Crystal  Symmetry  Functional  Remark  Total spin moment per formula unit [μB]
trigonal Mo₂Re₂S₃Te₅  P3m1, trigonal  r2SCAN+rVV10  another spin order may be lower  0.93
monoclinic Pd₇Au₂Bi  C2/m, monoclinic  r2SCAN+rVV10  -  0.00
trigonal Co₇GeSi  P3m1, trigonal  DFT-PBE  another spin order may be lower  8.75
garnet-type Co₃Al₂Si₃O₁₂  -  optB88-vdW  in its own antiferromagnetic order  0.00
cubic NiCo₃  Pm3̄m, cubic  DFT-r2SCAN  -  6.23
Ca4Ti3SnSi4O20  P-1  DFT-r2SCAN  -  0.00
hexagonal LiRaPt  P6₃/mmc, hexagonal  DFT-r2SCAN  -  0.00
MnFe3  P4/mmm  DFT-PBE  other calculations of this phase find no net moment  7.43
tetragonal Hg₄Se₃S  P4̄m2, tetragonal  DFT-r2SCAN  -  0.00
tetragonal PaSbAs  P4/nmm, tetragonal  DFT-r2SCAN  -  0.00
orthorhombic GeP₂S  Pmn2₁, orthorhombic  r2SCAN+rVV10  -  0.00
monoclinic WNiB  C2/m, monoclinic  DFT-r2SCAN  -  0.00